In1 Li5 Te3 (space group Pnma) was studied in r²SCAN+rVV10, where its unit-cell volume equals 841.7 Å³ and its number of formula units Z equals 4.